Calculated properties

HSE06 run on diamond cubic elemental silicon (space group Fd-3m), Sn_Si-Ni_i finished: pair binding energy (Sn_Si^{×} + Ni_i^{×} + h⁺ ⇌ (Sn_Si-Ni_i)^{•}, > 0 is attractive) = 0.02 eV
HSE06 run on 4H-carborundum, N_i-N_i (remark: N_i can rearrange into a lower defect) finished: pair binding energy (n-type limit, EF = Ec, > 0 is attractive) = 0.96 eV, pair binding energy (neutral pair from neutral constituents, > 0 is attractive) = 2.42 eV